Calculated properties

MoIrSe2Te2 in P2/m, no. 10
functional: LDA
total spin moment: 0.47 μB/formula unit

V2Te3 in R-3, no. 148
functional: HSE06
remark: another spin order may be lower
total spin moment: 4.18 μB per formula unit

La2In in Cmmm, no. 65
functional: r2SCAN
total magnetic moment: 0.00 μB per formula unit

NbW3O8 in P1
functional: r2SCAN
remark: the magnetic order is undecided
magnetic moment: 0.00 μB per formula unit

Hf7Zn in Cmm2, no. 35
functional: r2SCAN
net moment m per formula unit: 0.00 μ_B

Cs3Cr2Br3Cl6 in R3m, no. 160
functional: PBE
total spin moment per formula unit: 0.00 μB

KLa2FeO6 in R-3
functional: TPSSh
remark: another spin order may be lower
total magnetic moment: 3.0 μB per formula unit

Ta2NbN5 in Cmcm
functional: r2SCAN
total magnetic moment per formula unit: 0.00 μB

TaW2Co in Fm-3m, no. 225
functional: r2SCAN
remark: not the ground state
total magnetic moment: 1.85 μB/formula unit

MnVO3 in R3c
functional: LDA
remark: other calculations of this phase find no net moment
total spin moment: 5.99 μB/formula unit

Sr2Hg5In in Pmmn, no. 59
functional: r2SCAN
total magnetic moment: 0.00 μB per formula unit

PaCo5 in F-43m
functional: r2SCAN
total magnetic moment: 6.27 μB per formula unit